Computed values

K2ZnGeTe4 (I-42m) / r2SCAN+rVV10 / unit cell volume 501.6 Å³ / number of atoms in the cell 16
Tl3GeTe3 (R-3) / r2SCAN+rVV10 / unit cell volume (hexagonal axes) 1483 Å³ / number of atoms in the cell 42
Ba2SrCa7Cd2 (I4mm) / r2SCAN meta-GGA / unit cell volume 1013 Å³ / number of formula units Z 2 / volume per atom 42.21 Å³
IrRhZnIn (P-43m) / MACE-MPA-0 (machine-learned potential) / unit cell volume (Z = 4) 247.8 Å³
ErCl3 (P42/mnm) / r2SCAN+rVV10 / unit cell volume (16 atoms) 445.0 Å³ / volume per atom 27.81 Å³
Mg3Pt2Cd2 (R-3m) / HSE06 hybrid DFT / unit cell volume (hexagonal axes) 401.9 Å³ / number of formula units Z 3
Ag2Cu2O3 (I41/amd) / r2SCAN meta-GGA / unit cell volume 369.3 Å³ / number of formula units Z 4 / volume per atom 13.19 Å³
BAl2As2Sb (Pm) / r2SCAN meta-GGA / unit cell volume (12 atoms) 256.9 Å³